Within r2SCAN+D3(BJ)-ATM, MgO<sub>4</sub>Sc<sub>2</sub> (R3m, no. 160) is found to have a unit cell volume (hexagonal axes) of 253.1 Å³, a number of atoms in the cell of 21 and a volume per atom of 12.05 Å³.
Li2BeP4O12 (P-4) was studied in HSE06 hybrid DFT, where its unit cell volume equals 221.2 Å³ and its number of formula units Z equals 1.
F<sub>6</sub>NaOs (R-3, no. 148) was studied in HSE06 hybrid DFT, where its cell volume (hexagonal axes, 24 atoms) equals 340.7 Å³.
Within DFT (PBEsol), ferroelectric LiO<sub>3</sub>Ta is found to have a unit cell volume (hexagonal axes) of 314.9 Å³ and a number of atoms in the cell of 30.
MoO<sub>6</sub>W (P4/n, no. 85) was studied in PET-MAD-S 1.6 (machine-learned potential), where its cell volume equals 218.6 Å³ and its number of formula units Z equals 2.
AlGaSSe2 (P1) was studied in r2SCAN meta-GGA, where its unit-cell volume (20 atoms) equals 549.0 Å³ and its volume per atom equals 27.45 Å³.
Zr2In (P63/mmc) was studied in r2SCAN meta-GGA, where its cell volume (6 atoms) equals 134.3 Å³.
ordered In<sub>0.8</sub>Al<sub>0.2</sub>N (P2<sub>1</sub>, no. 4) was studied in r2SCAN meta-GGA, where its conventional cell volume equals 287.4 Å³ and its number of atoms in the cell equals 20.
ClPSi<sub>3</sub> (Pmn2<sub>1</sub>, no. 31) was studied in vdW-DF-cx, where its unit cell volume (Z = 2) equals 221.8 Å³.
LaLi<sub>2</sub>NaSb<sub>2</sub> (P-3m1, no. 164) was studied in rSCAN, where its cell volume equals 148.0 Å³, its number of atoms in the cell equals 6 and its volume per atom equals 24.67 Å³.
Within AM05, MgO<sub>2</sub>Zn (R-3m, no. 166) is found to have a conventional cell volume (hexagonal axes) of 115.0 Å³ and a number of formula units Z of 3.
Within DFT-LDA, IrRhW<sub>2</sub> (P4/mmm, no. 123) is found to have a unit cell volume (4 atoms) of 57.22 Å³ and a volume per atom of 14.31 Å³.